Computed values

r²SCAN+D3(BJ) run on Hf3VTe8 (space group R-3m), sheet, 1 layer (remark: doubtful) finished: cleaving energy = 0.2 J m-2